Calculated properties

Task: estimate the r²SCAN result for trigonal Ti15O14N7 (P-3, trigonal).
Answer: magnetic moment 0.00 μB per formula unit